Simulation summary

P21/c HfO2(10-1) on Pna21 BeSiN2(010); r2SCAN+rVV10 with HSE06 band edges; VBM of the film relative to the substrate -1.10 eV; CBM of the film relative to the substrate -1.94 eV
orthorhombic Ca₂Y (Cmcm); r2SCAN meta-GGA; largest sphere-integrated spin magnetisation 0.39 Bohr magnetons
crystalline IrRe/a-Al₂O₃ interface, with 7 O/nm² at the interface; r2SCAN meta-GGA (remark: a learned potential made the glass; this method failed its lab check); effective work function 5.909 eV
LiEuCo4P4 (P4/mmm); r2SCAN meta-GGA; centre of gravity of the occupied P 3p states with respect to the Fermi energy -4.87 eV
ScNbO4 (C2/m); r2SCAN meta-GGA; vL (polycrystal) 7.667 km s⁻¹; transverse elastic wave velocity in the polycrystal 3.657 km s⁻¹; elastic Debye temperature θD 510.9 K
In4Ga3AlAs8 (Pm), neutral Ga-on-As antisite (site 2 of 8), 32-atom cell, from the pure elements; SOGGA (remark: doubtful: it includes the strain energy of another functional's geometry); E_form 1.8 eV
rhombohedral In₂Al₃P₅ (R3m), under biaxial strain of -2% in the (0001) plane; PET-MAD-S 1.6 (machine-learned potential); V/N 22 A^3/atom
monoclinic YAl₇N₈ (Cm), for T = 600 K; r2SCAN meta-GGA; lattice thermal conductivity (kL) 18 W m⁻¹ K⁻¹; κ_lat without phonon-isotope scattering 18 W m⁻¹ K⁻¹; lattice contribution to the thermal conductivity with 100 nm grains 12 W m⁻¹ K⁻¹; thermal diffusivity α (lattice only) 5.6 mm²/s; ρc_v 3.23 MJ/(m³ K); anharmonic phonon linewidth as a percentage of phonon frequency (weighted by heat capacity) 0.88
rhombohedral CuNiO₂ (R3̄m); r2SCAN meta-GGA; V/N 10 A^3/atom
rhombohedral SrCdS₂O₈ (R3̄); DFT (PBEsol); wavenumber of the lowest-lying optical phonon at the Brillouin zone centre (negative if imaginary) 69.81 cm⁻¹; mean electronic dielectric constant ε∞ 3.026; directionally averaged long-wavelength refractive index 1.740; Δn (ne − no) -0.014
monoclinic LaY₃O₆ (C2); r2SCAN meta-GGA; V/N 16 A^3/atom
trigonal HfV₃C₂N₂ (P3m1); PBEsol+DMFT; long-time d-shell moment in the paramagnet (maximum over sites) 0.383 Bohr magnetons; highest instantaneous on-site magnetic moment of the d electrons 1.773 Bohr magnetons; m*/m_band 1.397